{"compound": "spinel Ni₃Se₄", "system": "(001)-plane biaxial strain: +1.5%, cell clamped out of plane", "method": "PBEsol+DMFT", "electronic heat capacity coefficient [mJ/(mol K²)]": 15.855}
{"compound": "Ba3 Si4 Zn4", "space_group": "Immm", "method": "DFT-r2SCAN", "hull distance [meV per atom]": 28, "cohesive energy E_c [eV/atom]": 3.19, "density of states at the Fermi level [per eV per atom]": 0.23, "unrenormalized Sommerfeld coefficient γ_0 [mJ/(mol K²)]": 6.1, "density [g/cm3]": 4.97}
{"compound": "Dy2 Si4 Ti3", "space_group": "P4₁2₁2", "method": "DFT-r2SCAN", "hull distance [meV per atom]": 0.0, "density of states at the Fermi level [per eV per atom]": 0.61, "unrenormalized Sommerfeld coefficient γ_0 [mJ/(mol K²)]": 12.96, "density [g/cm3]": 6.01, "total moment (4f moments not included) [μB per formula unit]": 1.38}
{"compound": "Ga2 V1 Zn1", "space_group": "I-4m2", "method": "PBEsol+DMFT", "electronic heat capacity coefficient [mJ/(mol K²)]": 6.428}
{"compound": "Cr1 F6 Na1 Rb2", "space_group": "Fm-3m", "method": "r²SCAN+U", "constant-volume heat capacity at 50 K [J/(mol K)]": 58, "constant-volume heat capacity at 100 K [J/(mol K)]": 125, "constant-volume heat capacity at 200 K [J/(mol K)]": 191, "constant-volume heat capacity at 298 K [J/(mol K)]": 218, "constant-volume heat capacity at 600 K [J/(mol K)]": 240, "constant-volume heat capacity at 1000 K [J/(mol K)]": 246}
{"compound": "Sn1 Y1 Zn1", "space_group": "P6₃/mmc", "method": "DFT-r2SCAN", "entropy of lattice vibrations at 50 K [J/(mol K)]": 13.5, "entropy of lattice vibrations at 100 K [J/(mol K)]": 42.9, "entropy of lattice vibrations at 200 K [J/(mol K)]": 86.7, "entropy of lattice vibrations at 298 K [J/(mol K)]": 114.9, "entropy of lattice vibrations at 600 K [J/(mol K)]": 166.2, "entropy of lattice vibrations at 1000 K [J/(mol K)]": 204.3}
{"compound": "Ba8Zn2Ga", "space_group": "C2/m", "method": "DFT-r2SCAN", "hull distance [meV per atom]": 46, "cohesive energy E_c [eV/atom]": 2.13, "density of states at the Fermi level [per eV per atom]": 0.94, "unrenormalized Sommerfeld coefficient γ_0 [mJ/(mol K²)]": 24.3, "density [g/cm3]": 4.39}
{"compound": "Fe7Ni2", "space_group": "P-3m1", "method": "r²SCAN, harmonic, at constant volume", "harmonic heat capacity C_V at 298 K (r2SCAN) [J/(mol K)]": 204.3}
{"compound": "Rb2AgHgF6", "space_group": "Fm-3m", "method": "DFT-r2SCAN", "hull distance [meV per atom]": 24, "cohesive energy E_c [eV/atom]": 3.11, "density of states at the Fermi level [per eV per atom]": 0.22, "unrenormalized Sommerfeld coefficient γ_0 [mJ/(mol K²)]": 5.3, "density [g/cm3]": 5.60, "ΔE_f with SOC [eV/atom]": -2.094}
{"compound": "Cl3 Y2", "space_group": "C2/m", "method": "r²SCAN+rVV10", "entropy of lattice vibrations at 50 K [J/(mol K)]": 15.0, "entropy of lattice vibrations at 100 K [J/(mol K)]": 53.0, "entropy of lattice vibrations at 200 K [J/(mol K)]": 119.5, "entropy of lattice vibrations at 298 K [J/(mol K)]": 165.0, "entropy of lattice vibrations at 600 K [J/(mol K)]": 249.5, "entropy of lattice vibrations at 1000 K [J/(mol K)]": 312.5}
{"compound": "Au2 Ca7 Rh2", "space_group": "Imm2", "method": "DFT-r2SCAN", "hull distance [meV per atom]": 28, "cohesive energy E_c [eV/atom]": 3.45, "density of states at the Fermi level [per eV per atom]": 0.40, "unrenormalized Sommerfeld coefficient γ_0 [mJ/(mol K²)]": 10.2, "density [g/cm3]": 5.01, "ΔE_f with SOC [eV/atom]": -0.510}
{"compound": "Ag1 Co2 Cu1 (11-20)", "space_group": "R-3m", "system": "film 3.9 angstroms in thickness", "method": "PBEsol+DMFT", "electronic heat capacity coefficient [mJ/(mol K²)]": 204.52}
{"compound": "BaSrNbO4", "space_group": "I4mm", "method": "DFT-r2SCAN", "hull distance [meV per atom]": 56, "cohesive energy E_c [eV/atom]": 6.11, "density of states at the Fermi level [per eV per atom]": 0.25, "unrenormalized Sommerfeld coefficient γ_0 [mJ/(mol K²)]": 4.06, "density [g/cm3]": 5.90}
{"compound": "Pd6 Te1 Zr1", "space_group": "P4/mmm", "method": "DFT-r2SCAN", "hull distance [meV per atom]": 57, "cohesive energy E_c [eV/atom]": 4.59, "density of states at the Fermi level [per eV per atom]": 0.52, "unrenormalized Sommerfeld coefficient γ_0 [mJ/(mol K²)]": 9.92, "density [g/cm3]": 10.82, "ΔE_f with SOC [eV/atom]": -0.515}
{"compound": "Y6Mg5Bi", "space_group": "Immm", "method": "DFT-r2SCAN", "hull distance [meV per atom]": 36, "cohesive energy E_c [eV/atom]": 3.21, "density of states at the Fermi level [per eV per atom]": 0.69, "unrenormalized Sommerfeld coefficient γ_0 [mJ/(mol K²)]": 19.6, "density [g/cm3]": 4.35, "ΔE_f with SOC [eV/atom]": -0.238}
{"compound": "Cr1 O6 Pd2", "space_group": "C2/m", "method": "PBEsol+DMFT", "electronic heat capacity coefficient [mJ/(mol K²)]": 65.907}
{"compound": "Br6 Sc4 Si1", "space_group": "Pbam", "method": "r²SCAN+rVV10", "hull distance [meV per atom]": 0.0, "cohesive energy E_c [eV/atom]": 4.44, "density of states at the Fermi level [per eV per atom]": 0.38, "unrenormalized Sommerfeld coefficient γ_0 [mJ/(mol K²)]": 9.7, "density [g/cm3]": 3.65}
{"compound": "Ag1 N1 Ti2", "space_group": "Cmcm", "method": "DFT-r2SCAN", "hull distance [meV per atom]": 65, "cohesive energy E_c [eV/atom]": 5.28, "density of states at the Fermi level [per eV per atom]": 0.45, "unrenormalized Sommerfeld coefficient γ_0 [mJ/(mol K²)]": 4.24, "density [g/cm3]": 6.72}
{"compound": "F3 N1 Sr3", "space_group": "Pm-3m", "method": "DFT-r2SCAN", "entropy of lattice vibrations at 50 K [J/(mol K)]": 18.9, "entropy of lattice vibrations at 100 K [J/(mol K)]": 67.9, "entropy of lattice vibrations at 200 K [J/(mol K)]": 154.7, "entropy of lattice vibrations at 298 K [J/(mol K)]": 215.6, "entropy of lattice vibrations at 600 K [J/(mol K)]": 332.5, "entropy of lattice vibrations at 1000 K [J/(mol K)]": 420.0}
{"compound": "Cu3ScAl2O6", "space_group": "C2/m", "method": "DFT-PBEsol", "mean high-frequency relative permittivity": 5.905, "coefficient of linear expansion at 300 K averaged over the three principal axes [×10⁻⁶ K⁻¹]": 5.298, "mode-averaged Grüneisen parameter at T = 300 K": 0.892, "molar heat capacity at constant pressure and 300 K [J/(mol K)]": 223.1, "third-law entropy at 298.15 K [J/(mol K)]": 223.7, "zero-frequency electronic refractive index (directional average)": 2.430}
{"compound": "Al5 Mo3", "space_group": "Cmmm", "method": "DFT-r2SCAN", "wavenumber of the lowest-lying optical phonon at the Brillouin zone centre (negative if imaginary) [cm-1]": 121.6, "coefficient of linear expansion at 300 K averaged over the three principal axes [×10⁻⁶ K⁻¹]": 8.463, "mode-averaged Grüneisen parameter at T = 300 K": 1.725, "molar heat capacity at constant pressure and 300 K [J/(mol K)]": 181.60, "third-law entropy at 298.15 K [J/(mol K)]": 196.80}
{"compound": "Co1 Ge1", "space_group": "P2₁/c", "system": "double counting: fixed, bands: r2scan, kelvin: 600", "method": "r²SCAN+DMFT at 600 K with a fixed double counting", "magnetic-ion character at the poorer band edge in DMFT, set to 0 if gapless or if a wide band determines the gap [%]": 0.00, "electronic heat capacity coefficient by DMFT [mJ/(mol K²)]": 0.8}
{"compound": "WFeAl", "space_group": "I4mm", "method": "DFT-r2SCAN", "hull distance [meV per atom]": 117, "cohesive energy E_c [eV/atom]": 5.46, "density of states at the Fermi level [per eV per atom]": 0.43, "unrenormalized Sommerfeld coefficient γ_0 [mJ/(mol K²)]": 3.06, "density [g/cm3]": 10.97, "ΔE_f with SOC [eV/atom]": -0.039}
{"compound": "Al1 Ba2 Ga3", "space_group": "Fmmm", "method": "DFT-r2SCAN", "hull distance [meV per atom]": 13, "cohesive energy E_c [eV/atom]": 3.20, "density of states at the Fermi level [per eV per atom]": 0.59, "unrenormalized Sommerfeld coefficient γ_0 [mJ/(mol K²)]": 8.34, "density [g/cm3]": 4.80}